DFT results

compound	symmetry	functional	result
AuCuI<sub>6</sub>Rb<sub>2</sub>	#12	r2SCAN+rVV10	4p-projected electron count per Rb site in the occupied bands 6.0; occupied Rb 4p band center relative to the valence band maximum -10.43 eV; 3d-projected electron count per Cu site in the occupied bands 9.8; occupied Cu 3d band center relative to the valence band maximum -1.49 eV; 5d-projected electron count per Au site in the occupied bands 9.4; occupied Au 5d band center relative to the valence band maximum -4.07 eV
Ag<sub>2</sub>In<sub>4</sub>Sc<sub>3</sub>	#12	DFT-r2SCAN	3d-projected electron count per Sc site in the occupied bands 1.9; mean energy of the filled scandium 3d states measured from the Fermi level -1.52 eV; 4d-projected electron count per Ag site in the occupied bands 9.7; mean energy of the filled silver 4d states measured from the Fermi level -5.28 eV; 5s-projected electron count per In site in the occupied bands 1.2; mean energy of the filled indium 5s states measured from the Fermi level -6.13 eV
Au<sub>3</sub>EuIn<sub>3</sub>	#59	DFT-r2SCAN	5d-projected electron count per Eu site in the occupied bands 1.5; mean energy of the filled europium 5d states measured from the Fermi level -3.21 eV; 4f-projected electron count per Eu site in the occupied bands 6.9; mean energy of the filled europium 4f states measured from the Fermi level -0.37 eV; 5d-projected electron count per Au site in the occupied bands 9.6; mean energy of the filled gold 5d states measured from the Fermi level -4.92 eV
AgPdScY	#216	DFT-r2SCAN	4d-projected electron count per Y site in the occupied bands 2.2; mean energy of the filled yttrium 4d states measured from the Fermi level -2.22 eV; 3d-projected electron count per Sc site in the occupied bands 1.7; mean energy of the filled scandium 3d states measured from the Fermi level -1.83 eV; 4d-projected electron count per Pd site in the occupied bands 9.3; mean energy of the filled palladium 4d states measured from the Fermi level -3.33 eV
BaSnRuO6	P-31c	DFT-r2SCAN	4d-projected electron count per Ru site in the occupied bands 5.4; occupied Ru 4d band center relative to the valence band maximum -4.65 eV; 2p-projected electron count per O site in the occupied bands 4.9; occupied O 2p band center relative to the valence band maximum -2.73 eV
TiSn2O6	P42/mnm	DFT-r2SCAN	2p-projected electron count per O site in the occupied bands 5.0; occupied O 2p band center relative to the valence band maximum -2.59 eV
Al<sub>5</sub>Ca<sub>2</sub>Ga<sub>2</sub>	#123	DFT-r2SCAN	4s-projected electron count per Ga site in the occupied bands 1.1; mean energy of the filled gallium 4s states measured from the Fermi level -7.01 eV; 4p-projected electron count per Ga site in the occupied bands 2.6; mean energy of the filled gallium 4p states measured from the Fermi level -3.15 eV; 3p-projected electron count per Al site in the occupied bands 2.2; mean energy of the filled aluminum 3p states measured from the Fermi level -3.12 eV
Rh3Zn5	Cmmm	DFT-r2SCAN	4d-projected electron count per Rh site in the occupied bands 8.8; mean energy of the filled rhodium 4d states measured from the Fermi level -2.41 eV; 3d-projected electron count per Zn site in the occupied bands 10; mean energy of the filled zinc 3d states measured from the Fermi level -7.44 eV
Ce<sub>5</sub>N<sub>8</sub>Th<sub>3</sub>	#166	DFT-r2SCAN	5d-projected electron count per Ce site in the occupied bands 1.7; mean energy of the filled cerium 5d states measured from the Fermi level -2.73 eV; 4f-projected electron count per Ce site in the occupied bands 1.1; mean energy of the filled cerium 4f states measured from the Fermi level -0.77 eV; 6d-projected electron count per Th site in the occupied bands 1.8; mean energy of the filled thorium 6d states measured from the Fermi level -3.05 eV
ZrAu2Zn2	Cmcm	DFT-r2SCAN	4d-projected electron count per Zr site in the occupied bands 3.5; mean energy of the filled zirconium 4d states measured from the Fermi level -2.59 eV; 5d-projected electron count per Au site in the occupied bands 9.6; mean energy of the filled gold 5d states measured from the Fermi level -5.22 eV; 3d-projected electron count per Zn site in the occupied bands 10; mean energy of the filled zinc 3d states measured from the Fermi level -7.64 eV
K2AgCu3F12	Cm	DFT-r2SCAN	2p-projected electron count per F site in the occupied bands 5.7; mean energy of the filled fluorine 2p states measured from the Fermi level -3.89 eV
KInGe	P4/nmm	DFT-r2SCAN	4s-projected electron count per Ge site in the occupied bands 1.5; mean energy of the filled germanium 4s states measured from the Fermi level -7.72 eV; 4p-projected electron count per Ge site in the occupied bands 3.1; mean energy of the filled germanium 4p states measured from the Fermi level -2.09 eV
PtTe	#63	DFT-r2SCAN	5d-projected electron count per Pt site in the occupied bands 8.9; mean energy of the filled platinum 5d states measured from the Fermi level -3.41 eV; 5s-projected electron count per Te site in the occupied bands 1.9; mean energy of the filled tellurium 5s states measured from the Fermi level -12.00 eV; 5p-projected electron count per Te site in the occupied bands 4.0; mean energy of the filled tellurium 5p states measured from the Fermi level -4.08 eV
Au<sub>2</sub>CoIrLa<sub>8</sub>	#10	DFT-r2SCAN	5d-projected electron count per Ir site in the occupied bands 7.9; mean energy of the filled iridium 5d states measured from the Fermi level -2.96 eV; 5d-projected electron count per Au site in the occupied bands 9.5; mean energy of the filled gold 5d states measured from the Fermi level -5.13 eV
TiRuPtGa	I-4m2	DFT-r2SCAN	4s-projected electron count per Ga site in the occupied bands 1.2; mean energy of the filled gallium 4s states measured from the Fermi level -7.66 eV; 4p-projected electron count per Ga site in the occupied bands 2.4; mean energy of the filled gallium 4p states measured from the Fermi level -4.11 eV
Al<sub>2</sub>Au<sub>4</sub>YZn	#166	DFT-r2SCAN	4d-projected electron count per Y site in the occupied bands 2.1; mean energy of the filled yttrium 4d states measured from the Fermi level -2.58 eV; 5d-projected electron count per Au site in the occupied bands 9.6; mean energy of the filled gold 5d states measured from the Fermi level -5.40 eV; 3d-projected electron count per Zn site in the occupied bands 10; mean energy of the filled zinc 3d states measured from the Fermi level -8.06 eV
Ag<sub>3</sub>Ba<sub>2</sub>Sb<sub>4</sub>Sn	#115	r2SCAN+rVV10	5p-projected electron count per Ba site in the occupied bands 6.0; mean energy of the filled barium 5p states measured from the Fermi level -14.26 eV; 4d-projected electron count per Ag site in the occupied bands 9.8; mean energy of the filled silver 4d states measured from the Fermi level -5.09 eV; 5s-projected electron count per Sn site in the occupied bands 1.6; mean energy of the filled tin 5s states measured from the Fermi level -7.35 eV
CoPdSb4	P2/m	DFT-r2SCAN	3d-projected electron count per Co site in the occupied bands 8.0; mean energy of the filled cobalt 3d states measured from the Fermi level -1.72 eV; 4d-projected electron count per Pd site in the occupied bands 9.2; mean energy of the filled palladium 4d states measured from the Fermi level -3.89 eV; 5s-projected electron count per Sb site in the occupied bands 1.7; mean energy of the filled antimony 5s states measured from the Fermi level -9.34 eV
C<sub>15</sub>H<sub>10</sub>CsNO<sub>5</sub>	#4	r2SCAN+rVV10	5p-projected electron count per Cs site in the occupied bands 6.0; occupied Cs 5p band center relative to the valence band maximum -6.20 eV; 2p-projected electron count per C site in the occupied bands 2.6; occupied C 2p band center relative to the valence band maximum -5.10 eV; 2p-projected electron count per O site in the occupied bands 4.7; occupied O 2p band center relative to the valence band maximum -2.89 eV
C<sub>24</sub>H<sub>16</sub>Cl<sub>4</sub>Cu<sub>2</sub>FeN<sub>8</sub>	#2	r2SCAN+rVV10	3d-projected electron count per Cu site in the occupied bands 9.6; occupied Cu 3d band center relative to the valence band maximum -1.73 eV; 3d-projected electron count per Fe site in the occupied bands 6.5; occupied Fe 3d band center relative to the valence band maximum -1.18 eV; 2p-projected electron count per C site in the occupied bands 2.5; occupied C 2p band center relative to the valence band maximum -5.75 eV
BiCr<sub>2</sub>O<sub>8</sub>W	#65	r2SCAN+U	6s-projected electron count per Bi site in the occupied bands 1.4; mean energy of the filled bismuth 6s states measured from the Fermi level -8.85 eV; 6p-projected electron count per Bi site in the occupied bands 1.1; mean energy of the filled bismuth 6p states measured from the Fermi level -5.57 eV; 3d-projected electron count per Cr site in the occupied bands 4.0; mean energy of the filled chromium 3d states measured from the Fermi level -2.87 eV
BaAu2Zn	R-3m	DFT-r2SCAN	5p-projected electron count per Ba site in the occupied bands 6.0; mean energy of the filled barium 5p states measured from the Fermi level -14.12 eV; 5d-projected electron count per Au site in the occupied bands 9.8; mean energy of the filled gold 5d states measured from the Fermi level -4.81 eV; 3d-projected electron count per Zn site in the occupied bands 10; mean energy of the filled zinc 3d states measured from the Fermi level -7.72 eV
Ca<sub>2</sub>InNSn	#123	DFT-r2SCAN	5p-projected electron count per Sn site in the occupied bands 3.6; mean energy of the filled tin 5p states measured from the Fermi level -1.37 eV; 2p-projected electron count per N site in the occupied bands 4.5; mean energy of the filled nitrogen 2p states measured from the Fermi level -2.36 eV
AsNi<sub>8</sub>Si<sub>2</sub>	#12	DFT-r2SCAN	4p-projected electron count per As site in the occupied bands 3.8; mean energy of the filled arsenic 4p states measured from the Fermi level -5.47 eV